{"formula": "cubic aluminum nitride", "sg": "No. 216", "case": "V(N) migration, ion charge: -3, path: the easiest", "xc": "HSE06 on a learned potential's paths", "activation energy for migration [eV]": 3.05}
{"formula": "zinc(II) selenide", "case": "migration of the Mn interstitial, 1+ charge state, unpaired electrons: 4", "xc": "DFT-HSE06", "remark": "this method missed its lab check", "E_m (3D) [eV]": 0.41}
{"formula": "ordered zinc-blende GeSi", "sg": "No. 216", "case": "migration of the He interstitial, neutral charge state", "xc": "DFT-HSE06", "E_m (3D) [eV]": 0.70}
{"formula": "silicon", "case": "diffusion of the B(Si)-V(Si) complex, 1- charge state, unpaired electrons: 2", "xc": "DFT-r2SCAN", "remark": "this method missed its lab check", "E_m (3D) [eV]": 2.23}
{"formula": "zircon-type hafnium orthosilicate", "case": "diffusion of the F(O)-V(O) complex, 3+ charge state", "xc": "RPA+ on HSE06's orbitals", "remark": "The guest and the vacancy have formal charges of one sign, so they may repel, and be kept together only by the definition; The r2SCAN search in 324 sites also met a path whose top is at only about 1.7 eV; this method missed its lab check", "E_m (3D) [eV]": 2.40}